## Ba2F2O2 (I41md, no. 109)
r²SCAN results
magnetic moment: 0.00 μB/formula unit